crystal, space group, method, remark, result
ErPtBi, F-43m, DFT (r2SCAN), 4f levels left out, E above hull 0.0 meV/atom; D(E_F) 0.018 per eV per atom; Sommerfeld parameter γ from the bare DOS at E_F 0.12 mJ/(mol K²); mass density 12.89 g cm⁻³; energy of formation including the spin-orbit interaction -1.124 eV atom⁻¹
MnPd6Ga2, C2/m, DFT (r2SCAN), -, E above hull 71 meV/atom; crystal binding energy relative to isolated atoms 4.24 eV atom⁻¹; D(E_F) 0.45 per eV per atom; Sommerfeld parameter γ from the bare DOS at E_F 9.54 mJ/(mol K²); mass density 10.47 g cm⁻³
Cu(NO₃)₂, "P2₁/c, no. 14", "harmonic phonons (r2SCAN+U+rVV10, with PBEsol+U's Born charges)", -, first phononic bandgap edge ratio f_upper/f_lower from r2SCAN+U (1 when there is no gap) 1.05; zero-point energy (r2SCAN+U) 102.3 meV/atom; vibrational entropy at 298 K (r2SCAN+U) 185.4 J/(mol K); phonon heat capacity at 298 K in the harmonic approximation (r2SCAN+U) 139.5 J/(mol K)
Sc₅Ge₄, "Cmce, no. 64", "r2SCAN, harmonic, at constant volume", -, "C_v (r2SCAN, harmonic, T = 298 K) 210.6 J/(mol K)"